Calculations on Na on the Be site (NaBe) in LiBe2InTe4 [I-4] with r²SCAN, against HSE06's band edges yield an acceptor ionization energy ΔEA from the valence band edge of 0.25 eV, a distance of the deepest charge transition level from the closer band edge of 0.25 eV, an E_peak of the acceptor emission of 1.65 eV and a classical barrier for nonradiative carrier capture of 6.26 eV.

With r²SCAN, against HSE06's band edges, we obtain for Ga on the Si site (GaSi) in AgCuHgSiSe4 [I-4] an acceptor ionization energy ΔEA from the valence band edge of 0.08 eV and a distance of the deepest charge transition level from the closer band edge of 0.08 eV.

Calculations on Y on the Zr site (YZr) in Ruddlesden-Popper Ba2ZrO4 [I4/mmm] with r²SCAN, against HSE06's band edges yield an acceptor ionization energy ΔEA from the valence band edge of 0.88 eV and a distance of the deepest charge transition level from the closer band edge of 0.88 eV.

Calculations on Sn on Sb's site in LuSbBr3 [P-3] with r²SCAN+rVV10, against HSE06's band edges yield an acceptor ionization energy ΔEA from the valence band edge of 0.45 eV and a distance of the deepest charge transition level from the closer band edge of 0.45 eV.

With r²SCAN, against HSE06's band edges, we obtain for Ni on the Ga site (NiGa) in Ag2Ga2SeS3 [C2] an acceptor ionization energy ΔEA from the valence band edge of 0.92 eV, a distance of the deepest charge transition level from the closer band edge of 0.92 eV, a defect luminescence band maximum of 0.89 eV and a classical barrier for nonradiative carrier capture of 0.90 eV.

With r²SCAN, against HSE06's band edges, we obtain for P on S's site in Ag6SiO4(SO4) [I41/amd] an acceptor ionization energy ΔEA from the valence band edge of 0.08 eV and a distance of the deepest charge transition level from the closer band edge of 0.08 eV.

With r²SCAN+rVV10, against HSE06's band edges, we obtain for Sb on the Te site (SbTe) in hexagonal cadmium telluride an acceptor ionization energy ΔEA from the valence band edge of 0.49 eV and a distance of the deepest charge transition level from the closer band edge of 0.49 eV.